We ran r2SCAN+rVV10 on tetragonal AgGa2Se4 (space group I-4, no. 82) and found that its saturation magnetic polarisation Js is 0.043 T and its DOS spin polarization at EF is -11 %.